| formula | space group | theory | direction-averaged hole mass from G0W0 [m₀] |
|---|---|---|---|
| Ga4GeSb2Te | I-42m | G0W0 from r2SCAN, with spin-orbit coupling where it matters, averaged at 300 K, over all directions | 0.293 |